strontium vanadium oxide SrV₃O₇ (#59)
functional: r2SCAN+U
hole mass (along a): 3.6 m_e
hole mass (along b): 34 m_e